Computed values

When AgIn3Bi in P21/m is calculated with r²SCAN+rVV10, the electric field gradient V_zz at Ag is 3.39 ×10²¹ V/m², the EFG asymmetry parameter η at the Ag site is 0.99, the electric field gradient V_zz at Bi is 24.1 ×10²¹ V/m², the EFG asymmetry parameter η at the Bi site is 0.90, the absolute value of the nuclear quadrupole coupling constant of bismuth is 246 MHz and the highest NQR transition frequency for Bi is 38.2 MHz.